{"formula": "tetragonal Al2Au2Th", "sg": "P4/nmm", "xc": "r2SCAN", "free-carrier plasma frequency [eV]": 4.59, "√⟨v_F²⟩ [×10⁵ m/s]": 6.74, "electrical resistivity times electron MFP [×10⁻¹⁶ Ω m²]": 16.3, "ħω_p,min [eV]": 3.38, "max. plasma freq. [eV]": 5.09, "resistivity–mean free path product along the best axis [×10⁻¹⁶ Ω m²]": 13.5}
{"formula": "trigonal ScZn8Zr3", "sg": "P3m1", "xc": "r2SCAN", "free-carrier plasma frequency [eV]": 3.17, "√⟨v_F²⟩ [×10⁵ m/s]": 3.51, "electrical resistivity times electron MFP [×10⁻¹⁶ Ω m²]": 19.0, "ħω_p,min [eV]": 3.06, "max. plasma freq. [eV]": 3.23, "resistivity–mean free path product along the best axis [×10⁻¹⁶ Ω m²]": 18.8}
{"formula": "tetragonal Al5Ni4Ta", "sg": "P4/mmm", "xc": "r2SCAN", "free-carrier plasma frequency [eV]": 4.73, "√⟨v_F²⟩ [×10⁵ m/s]": 5.47, "electrical resistivity times electron MFP [×10⁻¹⁶ Ω m²]": 12.6, "ħω_p,min [eV]": 3.72, "max. plasma freq. [eV]": 5.16, "resistivity–mean free path product along the best axis [×10⁻¹⁶ Ω m²]": 10.7}
{"formula": "monoclinic Ag2Ga8Pd", "sg": "C2/m", "xc": "r2SCAN", "free-carrier plasma frequency [eV]": 5.86, "√⟨v_F²⟩ [×10⁵ m/s]": 8.52, "electrical resistivity times electron MFP [×10⁻¹⁶ Ω m²]": 13.0, "ħω_p,min [eV]": 4.93, "max. plasma freq. [eV]": 6.59, "resistivity–mean free path product along the best axis [×10⁻¹⁶ Ω m²]": 10.6}
{"formula": "monoclinic Ca2MgNi2", "sg": "C2/c", "xc": "r2SCAN", "free-carrier plasma frequency [eV]": 3.17, "√⟨v_F²⟩ [×10⁵ m/s]": 4.25, "electrical resistivity times electron MFP [×10⁻¹⁶ Ω m²]": 22.0, "ħω_p,min [eV]": 2.71, "max. plasma freq. [eV]": 3.48, "resistivity–mean free path product along the best axis [×10⁻¹⁶ Ω m²]": 18.2}
{"formula": "tetragonal Au2PdSn", "sg": "I-4m2", "xc": "r2SCAN", "free-carrier plasma frequency [eV]": 6.41, "√⟨v_F²⟩ [×10⁵ m/s]": 8.44, "electrical resistivity times electron MFP [×10⁻¹⁶ Ω m²]": 10.6, "ħω_p,min [eV]": 6.32, "max. plasma freq. [eV]": 6.45, "resistivity–mean free path product along the best axis [×10⁻¹⁶ Ω m²]": 9.98}
{"formula": "tetragonal ErFe4Ge2", "sg": "P4_2/mnm", "xc": "r2SCAN", "free-carrier plasma frequency [eV]": 3.35, "√⟨v_F²⟩ [×10⁵ m/s]": 3.63, "electrical resistivity times electron MFP [×10⁻¹⁶ Ω m²]": 18.9, "ħω_p,min [eV]": 3.10, "max. plasma freq. [eV]": 3.81, "resistivity–mean free path product along the best axis [×10⁻¹⁶ Ω m²]": 16.0}
{"formula": "orthorhombic Ag4Ba3Sr", "sg": "Pmm2", "xc": "r2SCAN", "free-carrier plasma frequency [eV]": 3.35, "√⟨v_F²⟩ [×10⁵ m/s]": 4.62, "electrical resistivity times electron MFP [×10⁻¹⁶ Ω m²]": 22.1, "ħω_p,min [eV]": 2.52, "max. plasma freq. [eV]": 3.92, "resistivity–mean free path product along the best axis [×10⁻¹⁶ Ω m²]": 17.0}
{"formula": "rhombohedral Co8GaHf3", "sg": "R3m", "xc": "r2SCAN", "free-carrier plasma frequency [eV]": 2.37, "√⟨v_F²⟩ [×10⁵ m/s]": 1.78, "electrical resistivity times electron MFP [×10⁻¹⁶ Ω m²]": 19.2, "ħω_p,min [eV]": 2.34, "max. plasma freq. [eV]": 2.42, "resistivity–mean free path product along the best axis [×10⁻¹⁶ Ω m²]": 18.9}
{"formula": "trigonal In2N2Ti3V", "sg": "P3m1", "xc": "r2SCAN", "free-carrier plasma frequency [eV]": 2.23, "√⟨v_F²⟩ [×10⁵ m/s]": 2.45, "electrical resistivity times electron MFP [×10⁻¹⁶ Ω m²]": 27.3, "ħω_p,min [eV]": 1.34, "max. plasma freq. [eV]": 2.56, "resistivity–mean free path product along the best axis [×10⁻¹⁶ Ω m²]": 21.7}
{"formula": "triclinic Cu2MnO24P6Ti3", "sg": "P1", "xc": "r²SCAN+U", "free-carrier plasma frequency [eV]": 0.27, "√⟨v_F²⟩ [×10⁵ m/s]": 0.28, "ħω_p,min [eV]": 0.06, "max. plasma freq. [eV]": 0.38}
{"formula": "rhombohedral AuIrLa6Ru2", "sg": "R3", "xc": "r2SCAN", "free-carrier plasma frequency [eV]": 2.12, "√⟨v_F²⟩ [×10⁵ m/s]": 3.31, "electrical resistivity times electron MFP [×10⁻¹⁶ Ω m²]": 38.0, "ħω_p,min [eV]": 1.98, "max. plasma freq. [eV]": 2.38, "resistivity–mean free path product along the best axis [×10⁻¹⁶ Ω m²]": 32.0}
{"formula": "TiCo4Ga", "sg": "F-43m", "xc": "r2SCAN", "free-carrier plasma frequency [eV]": 3.68, "√⟨v_F²⟩ [×10⁵ m/s]": 2.11, "electrical resistivity times electron MFP [×10⁻¹⁶ Ω m²]": 8.31, "transport spin polarisation [%]": -7}
{"formula": "hexagonal Er5Pt3", "sg": "P6_3/mcm", "xc": "r2SCAN", "free-carrier plasma frequency [eV]": 2.69, "√⟨v_F²⟩ [×10⁵ m/s]": 2.74, "electrical resistivity times electron MFP [×10⁻¹⁶ Ω m²]": 19.7, "ħω_p,min [eV]": 2.23, "max. plasma freq. [eV]": 3.42, "resistivity–mean free path product along the best axis [×10⁻¹⁶ Ω m²]": 12.6}
{"formula": "rhombohedral NiSe3Te4Y8", "sg": "R-3m", "xc": "r²SCAN+rVV10", "free-carrier plasma frequency [eV]": 1.91, "√⟨v_F²⟩ [×10⁵ m/s]": 3.32, "electrical resistivity times electron MFP [×10⁻¹⁶ Ω m²]": 48.5}
{"formula": "tetragonal Ru4Sn3Ti", "sg": "I4/mmm", "xc": "r2SCAN", "free-carrier plasma frequency [eV]": 2.51, "√⟨v_F²⟩ [×10⁵ m/s]": 6.00, "electrical resistivity times electron MFP [×10⁻¹⁶ Ω m²]": 50.9, "ħω_p,min [eV]": 1.88, "max. plasma freq. [eV]": 2.77, "resistivity–mean free path product along the best axis [×10⁻¹⁶ Ω m²]": 43.5}
{"formula": "hexagonal Te4Ti3", "sg": "P6_3/m", "xc": "r²SCAN+rVV10", "free-carrier plasma frequency [eV]": 1.38, "√⟨v_F²⟩ [×10⁵ m/s]": 2.21, "electrical resistivity times electron MFP [×10⁻¹⁶ Ω m²]": 65.2, "ħω_p,min [eV]": 0.99, "max. plasma freq. [eV]": 1.94, "resistivity–mean free path product along the best axis [×10⁻¹⁶ Ω m²]": 34.2}
{"formula": "trigonal CuF6Zn", "sg": "P-31c", "xc": "r2SCAN", "free-carrier plasma frequency [eV]": 1.41, "√⟨v_F²⟩ [×10⁵ m/s]": 1.82, "electrical resistivity times electron MFP [×10⁻¹⁶ Ω m²]": 47.9, "ħω_p,min [eV]": 1.16, "max. plasma freq. [eV]": 1.80, "resistivity–mean free path product along the best axis [×10⁻¹⁶ Ω m²]": 31.4}
{"formula": "tetragonal AuNb3Ru2", "sg": "P4/mmm", "xc": "r2SCAN", "free-carrier plasma frequency [eV]": 4.95, "√⟨v_F²⟩ [×10⁵ m/s]": 4.46, "electrical resistivity times electron MFP [×10⁻¹⁶ Ω m²]": 9.84, "ħω_p,min [eV]": 2.87, "max. plasma freq. [eV]": 5.71, "resistivity–mean free path product along the best axis [×10⁻¹⁶ Ω m²]": 7.40}
{"formula": "tetragonal CrNb4W3", "sg": "P4/mmm", "xc": "r2SCAN", "free-carrier plasma frequency [eV]": 6.72, "√⟨v_F²⟩ [×10⁵ m/s]": 6.44, "electrical resistivity times electron MFP [×10⁻¹⁶ Ω m²]": 7.65, "ħω_p,min [eV]": 5.63, "max. plasma freq. [eV]": 7.20, "resistivity–mean free path product along the best axis [×10⁻¹⁶ Ω m²]": 6.59}
{"formula": "orthorhombic AlRuTi", "sg": "Cmcm", "xc": "r2SCAN", "free-carrier plasma frequency [eV]": 3.59, "√⟨v_F²⟩ [×10⁵ m/s]": 3.53, "electrical resistivity times electron MFP [×10⁻¹⁶ Ω m²]": 14.5, "ħω_p,min [eV]": 2.86, "max. plasma freq. [eV]": 4.16, "resistivity–mean free path product along the best axis [×10⁻¹⁶ Ω m²]": 11.8}
{"formula": "tetragonal AlLa8", "sg": "I4/mmm", "xc": "r2SCAN", "free-carrier plasma frequency [eV]": 3.35, "√⟨v_F²⟩ [×10⁵ m/s]": 3.47, "electrical resistivity times electron MFP [×10⁻¹⁶ Ω m²]": 15.9, "ħω_p,min [eV]": 3.07, "max. plasma freq. [eV]": 3.85, "resistivity–mean free path product along the best axis [×10⁻¹⁶ Ω m²]": 12.0}
{"formula": "orthorhombic AlIn5Sc6", "sg": "Cmmm", "xc": "r2SCAN", "free-carrier plasma frequency [eV]": 3.76, "√⟨v_F²⟩ [×10⁵ m/s]": 4.63, "electrical resistivity times electron MFP [×10⁻¹⁶ Ω m²]": 18.0, "ħω_p,min [eV]": 3.67, "max. plasma freq. [eV]": 3.87, "resistivity–mean free path product along the best axis [×10⁻¹⁶ Ω m²]": 17.0}
{"formula": "tetragonal Cu4Ge4Nb5", "sg": "I4/m", "xc": "r2SCAN", "free-carrier plasma frequency [eV]": 2.44, "√⟨v_F²⟩ [×10⁵ m/s]": 3.44, "electrical resistivity times electron MFP [×10⁻¹⁶ Ω m²]": 29.5, "ħω_p,min [eV]": 2.12, "max. plasma freq. [eV]": 2.97, "resistivity–mean free path product along the best axis [×10⁻¹⁶ Ω m²]": 20.7}